TM predicts that ZrPtGe (space group F-43m) has a unit cell volume (Z = 4) of 231.3 Å³ and a volume per atom of 19.27 Å³. GGA-PBE predicts that monoclinic zinc metagermanate (ZnGeO₃) (space group C2/c, No. 15) has a cell volume of 502.5 Å³ and a number of atoms in the cell of 40. r²SCAN predicts that monoclinic Pb₂(SeO₄)F₂ (space group C2/c, No. 15) has a unit cell volume of 546.5 Å³ and a number of atoms in the cell of 36. r²SCAN gives TaRh (space group P4/mmm) a unit-cell volume (2 atoms) of 31.22 Å³. MACE-MPA-0 (machine-learned potential) gives V2Co2PtNi3 (space group I4mm) a unit cell volume (Z = 2) of 193.4 Å³. r²SCAN gives monoclinic Ca₂Zn₃Al (space group Cm, No. 8) a unit cell volume (Z = 2) of 253.7 Å³. MS-PBEl gives Ga2PN (space group P3m1) a cell volume (4 atoms) of 63.36 Å³. r²SCAN gives orthorhombic Ti₂AgC (space group Cmcm, No. 63) a cell volume (Z = 4) of 222.9 Å³. GGA-PBEsol gives TiTa2MoO6 (space group R3) a volume of the unit cell (hexagonal axes) of 328.6 Å³ and a number of formula units Z of 3. GGA-PBEsol gives monoclinic FeNiO₂ (space group C2/m, No. 12) a volume of the conventional unit cell (8 atoms) of 72.60 Å³ and a volume per atom of 9.075 Å³. DFT-LDA gives orthorhombic TiTaAl₆ (space group Cmmm, No. 65) a unit cell volume (16 atoms) of 243.5 Å³. PET-OMAD-S (machine-learned potential) gives tetragonal Mo₅Pd (space group P4/mmm, No. 123) a conventional cell volume of 91.73 Å³ and a number of formula units Z of 1. rSCAN predicts that orthorhombic Pt₂CuZn (space group Cmmm, No. 65) has a unit cell volume of 110.5 Å³ and a number of formula units Z of 2. GGA-PBEsol predicts that trigonal Ti₃W₃Al₂C₄ (space group P3m1, No. 156) has a cell volume V of 144.2 Å³, a number of formula units Z of 1 and a volume per atom of 12.02 Å³. r²SCAN predicts that Ni2PdSn (space group P63/mmc) has a volume of the conventional unit cell of 115.2 Å³ and a number of atoms in the cell of 8. HSE gives tetragonal ZrTiZn (space group P4/mmm, No. 123) a unit cell volume of 110.2 Å³ and a number of atoms in the cell of 6.